DFT results

MgHf(BO₃)₂ (R3̄) / r2SCAN+U, scaled to measurement / energy of Mn²⁺'s emission from r2SCAN+U 1.94 eV